DFT results

KSnS2 (space group P63/mmc), wavelength: 633, thickness: 10
functional: DFT (r2SCAN)
a* value: -3
b*: -8
C*: 9
solar absorptance αs (flat surface): 71 %
visible light transmittance of a film 10 nm thick: 78 %
spectral width of the hyperbolic region: 0.68 eV